Simulation summary

compound	symmetry	functional	result
MgNiO₂	I4₁/amd, #141	r²SCAN+U	cell volume (Z = 4) 147.0 Å³
Zn2I3F	Cmc21	HSE	cell volume 1062 Å³; number of atoms in the cell 24
CaCu₄Zn₄	I4/m, #87	GGA-PBEsol	cell volume (Z = 2) 287.1 Å³
BaS₂ (barium disulfide)	I4/mcm, #140	r²SCAN+rVV10	volume of the unit cell 327.1 Å³; number of atoms in the cell 12
BeWO₄ (beryllium tungstate)	F4̄3m, #216	r²SCAN	unit-cell volume (Z = 4) 476.6 Å³
SiC (silicon carbide)	Imm2, #44	PET-OMAD-S (machine-learned potential)	unit cell volume (8 atoms) 89.84 Å³
HfGeO₄ (hafnium germanate)	P2₁/c, #14	GGA-PBEsol	volume of the conventional unit cell 130.0 Å³; number of atoms in the cell 12; volume per atom 10.84 Å³
Na₂YInSe₄	P2/c, #13	r²SCAN	unit cell volume (Z = 2) 396.3 Å³
IrPdZnGa	F-43m	GGA-PBEsol	cell volume V 219.4 Å³; number of formula units Z 4
Ir4NiPd4	Imm2	HSEsol	unit-cell volume 244.8 Å³; number of atoms in the cell 18; volume per atom 13.60 Å³
PbCu₂HgTe₂S₂	C2, #5	r²SCAN+rVV10	conventional cell volume 414.9 Å³; number of atoms in the cell 16
Sn₅Se₄	I4/m, #87	GGA-PBEsol	conventional cell volume (18 atoms) 514.3 Å³